Rb5F6 in C2/m | hybrid DFT (HSE06) | calculated Eg: 0.00 eV
Na3In2CrO6 in C2/m | hybrid DFT (HSE06) | calculated Eg: 3.77 eV
K2PbF2Cl2 in I4/mmm | hybrid DFT (HSE06) | calculated Eg: 4.50 eV
wurtzite ZnSe in P63mc, +2% biaxial strain in the (11-20) plane | DD-RSH-CAM | calculated Eg: 2.61 eV [observed: unstrained ZnSe (wurtzite, P63mc): band gap 2.8 eV (300 K, direct)]
NiZn2Al6 in P-62m | DFT (r2SCAN) | calculated Eg: 0.00 eV
V3Ge2Sn in P3m1 | PBEsol+SOC (remark: doubtful) | calculated Eg: 0.00 eV
PaIBr3 in C2/m | hybrid DFT (HSE06) | calculated Eg: 2.72 eV
YHfInGa in F-43m | SOGGA | calculated Eg: 0.00 eV
La3RuSn in Pm-3m, at 1 GPa | HSE12s | calculated Eg: 0.00 eV
K3La2ScSe6 in C2/m | hybrid DFT (HSE06) | calculated Eg: 2.76 eV
C16H10HgN4O2 in P-1, at 4 GPa | HSE06+D3(BJ) | calculated Eg: 2.23 eV
Na2LiVF6 in P21/c | hybrid DFT (HSE06) | calculated Eg: 3.64 eV
elemental ruthenium in Pm-3n | hybrid DFT (HSE06) | calculated Eg: 0.00 eV [observed: Ru (phase not stated): band gap 0 eV (a metal, no gap)]
YMgNi2In4 in Amm2 | DFT (r2SCAN) | calculated Eg: 0.00 eV
dimagnesium titanate in P-3m1, +4.5% shear strain between [1-100] and [0001] | r2SCAN+D3(BJ)-ATM | calculated Eg: 4.88 eV
NiCu4, (110) film, about 8 Å thick ({210} on the underlying cubic axes), with Ru for the outermost Cu | hybrid DFT (HSE06) | calculated Eg: 0.00 eV
Ag7Zr6F31 in R-3, +1% uniaxial strain along [11-20], other dimensions held | GW (G0W0 from r2SCAN) | calculated Eg: 5.86 eV
K4Tl3Br8 in C2/m | hybrid DFT (HSE06) | calculated Eg: 0.00 eV
Mn4Al5Sn in P4/nmm | DFT (r2SCAN) | calculated Eg: 0.00 eV
CdZn2In2O6 in R3m, -1.5% biaxial strain in the (11-20) plane | DSH | calculated Eg: 2.97 eV
Ta3Mo4 in R3m | rSCAN | calculated Eg: 0.00 eV
BaIrGa6 in P4/mmm | hybrid DFT (HSE06) | calculated Eg: 0.00 eV
MgHf2Ni4Al in P-3m1, +1% biaxial strain in the (10-10) plane | M06-SX | calculated Eg: 0.00 eV
AgCoP in P4/nmm | hybrid DFT (HSE06) | calculated Eg: 0.00 eV